Calculations on a F-for-Te substitution in rock-salt lead telluride in Fm-3m with r²SCAN+rVV10 with HSE06 band edges yield a (+/-) thermodynamic transition level above the valence band edge of 1.02 eV and a (+/-) thermodynamic transition level below the conduction band edge of 0.13 eV.